First-principles data

According to r²SCAN, B33 NiZr has a unit cell volume of 132.3 Å³, a number of formula units Z of 4 and a volume per atom of 16.54 Å³.